First-principles data

## xenotime YPO4 [I41/amd], holes
r²SCAN+SOC results
Seebeck coefficient at 300 K (doping 1e+18 per cm³): 670 μV/K
Seebeck coefficient at 300 K (doping 1e+19 per cm³): 472 μV/K
Seebeck coefficient at 300 K (doping 1e+20 per cm³): 278 μV/K
Seebeck coefficient at 300 K (doping 1e+21 per cm³): 125 μV/K

## GdVO4 [I4_1/a]
DFT-r2SCAN results
hole mass (in the ab plane): 2.5 m_e
hole mass (along c): 7.9 m_e

## dimolybdenum nitride on a c-BN (001) substrate
DFT-r2SCAN results
interface energy: 3.07 J/m²

## RhIr2Pt [Pmm2]
DFT-r2SCAN results
mean interband ε2 from 800 to 2500 nm: 108